Simulation summary

[SevenNet-0 (machine-learned potential)] orthorhombic Ba₃O₄Pb [Amm2, No. 38]: conventional cell volume = 344.8 Å³, number of formula units Z = 2
[r2SCAN] monoclinic HfO₄Sn [P2/c, No. 13]: volume of the unit cell (12 atoms) = 144.4 Å³